DFT results

Q: What does DFT (r2SCAN) give for Ti2ZnN (P63/mmc)?
A: The resistivity at 300 K with current parallel to a is 28 μΩ·cm and the ρ (I ∥ c) at 300 K is 62 μΩ·cm.

Q: What does DFT (r2SCAN) give for InAl3(BO3)4 (R32, #155) (600 K)?
A: The third- to second-order force ratio F3/F2 in percent at classical thermal displacements is 16, the four-phonon share of heat-carrying phonon scattering in per cent is 9 and the percent of lattice heat conduction due to interband phonon tunneling is 22.